{"formula": "CrTiF5", "sg": "No. 71", "xc": "HSE06 hybrid DFT", "remark": "another spin order may be lower", "net magnetic moment [μB/formula unit]": 5.00}
{"formula": "Ga4Al2P4S3", "sg": "Cmc21", "xc": "HSE06 hybrid DFT", "net magnetic moment [μB/formula unit]": 0.00}